Simulation summary

1. tetragonal NaBaNb$_2$O$_6$ (P4/mmm, No. 123), wavelength: 633, thickness: 10: r2SCAN meta-GGA polarization-dependent reflectance difference (633 nm) 0 points